- CdZnSiS4 (I-4, #82): DFT (r2SCAN) unit-cell volume 303.1 Å³, number of formula units Z 2, volume per atom 21.65 Å³
- In4Sb3As (P-43m): r2SCAN+rVV10 unit cell volume (8 atoms) 263.8 Å³, volume per atom 32.97 Å³
- HfSiC2 (P3m1): rev-vdW-DF2 conventional cell volume (Z = 2) 105.1 Å³
- ScSBr (P3m1, #156): r2SCAN+rVV10 unit cell volume (3 atoms) 74.61 Å³
- Ti6VSb2 (P-62m): DFT (r2SCAN) unit cell volume 161.9 Å³, number of atoms in the cell 9
- Rh2FeSn (I4/mmm, #139): PBE+D3 unit cell volume 118.2 Å³, number of formula units Z 2
- MnPt7Ge2 (I4/mmm, #139): DFT (r2SCAN) unit cell volume 319.2 Å³, number of formula units Z 2, volume per atom 15.96 Å³
- Na3Li2Hg3 (P63/mcm): r2SCAN+rVV10 volume of the unit cell 366.4 Å³, number of atoms in the cell 16, volume per atom 22.90 Å³
- cubic cesium cadmium bromide: DFT (LDA) unit-cell volume (5 atoms) 159.8 Å³
- RbInBr2 (R-3m, #166): r2SCAN+rVV10 unit cell volume (hexagonal axes, 12 atoms) 454.1 Å³
- LiPO2F2 (C2/m): rev-vdW-DF2 unit cell volume 355.7 Å³, number of atoms in the cell 24
- ZrTaSi2 (Amm2, #38): PET-OMAD-S (machine-learned potential) cell volume V (8 atoms) 132.1 Å³
- BeHgSn2As4 (I-42m, #121): HSEsol unit cell volume (16 atoms) 388.1 Å³
- HfZr2Sc3CoBi2 (Amm2, #38): DFT (r2SCAN) volume of the conventional unit cell 395.9 Å³, number of formula units Z 2
- K6O2Se (P-31m): r2SCAN+rVV10 volume of the conventional unit cell (9 atoms) 282.1 Å³
- rock-salt zinc oxide: DFT-PBEsol conventional cell volume (8 atoms) 77.52 Å³
- Pd6CuAl2 (Fmmm, #69): r2SCAN+D3(BJ) conventional cell volume 498.6 Å³, number of atoms in the cell 36
- Rh3Al5 (P-6m2): hybrid DFT (HSE06) unit-cell volume (Z = 1) 117.3 Å³
- GaSH (P-6m2, #187): DFT (r2SCAN) unit-cell volume (Z = 1) 36.01 Å³
- Rb2PdF3Br (Amm2): optB88-vdW volume of the conventional unit cell (Z = 2) 315.4 Å³, volume per atom 22.53 Å³
- CSi2 (Cm, #8): PET-OMat-S (machine-learned potential) cell volume 314.8 Å³, number of atoms in the cell 24, volume per atom 13.12 Å³
- GaAl4As5 (I-4m2, #119): r2SCAN+D4 unit cell volume 452.6 Å³, number of formula units Z 2
- Zr2InAs (Cm, #8): DFT (LDA) cell volume (Z = 2) 170.5 Å³
- Mg3TaAu4 (P4/mmm, #123): BLYP cell volume (Z = 1) 148.2 Å³, volume per atom 18.52 Å³